CaBiCuS<sub>3</sub> (P2<sub>1</sub>/m) by r²SCAN => square root of the per-axis mean-square displacement (MSD) of Ca at 0 K 0.056 angstrom, square root of the per-axis mean-square displacement (MSD) of Bi at 0 K 0.036 angstrom, square root of the per-axis mean-square displacement (MSD) of Cu at 0 K 0.056 angstrom, square root of the per-axis mean-square displacement (MSD) of S at 0 K 0.054 angstrom
Sc<sub>3</sub>AsTe<sub>2</sub> (C2/m) by r²SCAN, from the optical spectrum => plasma frequency of the Drude term 3.13 eV